Simulation summary

Formula, Space group, Case, Theory, Remark, Result
Ge4Se3S, P-1, "Zr on Ge's site, site 2i at 0.24 0.62 0.62", r2SCAN+rVV10 with HSE06 band edges, further charges may be stable, FWHM at room temperature of the luminescence from electron capture by a centre of charge +2 0.24 eV
SnGa4O7, Pmn2_1, In_Sn center, r2SCAN with HSE06 band edges, -, "PL FWHM (300 K, hole capture, initial charge -1) 0.59 eV"
Sn2TeS3, C2/m, "Sb_Sn center, on the 4g position, fractional coordinates 0, 0.25, 0", r2SCAN+rVV10 with HSE06 band edges, -, "PL FWHM (300 K, hole capture, initial charge -1) 0.22 eV"
CdMg2SeS2, Cmc2_1, V_Mg center, r2SCAN+rVV10 with HSE06 band edges, further charges may be stable, FWHM at room temperature of the luminescence from electron capture by a centre of charge -1 0.41 eV
Ca2BiO6As, Cmc2_1, "V_O center, Wyck. 8b, frac. coords. 0.15 0.5 0.75", r2SCAN with HSE06 band edges, further charges may be stable, "PL FWHM (300 K, hole capture, initial charge 0) 0.57 eV"
PtFeTi2Sb2, I-42d, V_Ti center, r2SCAN with HSE06 band edges, -, "PL FWHM (300 K, hole capture, initial charge -3) 0.26 eV"
melilite-type ZnBa2Ge2O7, -, "N_O center, on the 2c site with fractional coordinates (0, 0.5, 0.84)", r2SCAN with HSE06 band edges, -, FWHM at room temperature of the luminescence from electron capture by a centre of charge 0 0.65 eV
BaSi6N8, Imm2, "P_N center, on the 4c site with fractional coordinates (0.22, 0, 0.54)", r2SCAN with HSE06 band edges, further charges may be stable, FWHM at room temperature of the luminescence from electron capture by a centre of charge +1 0.54 eV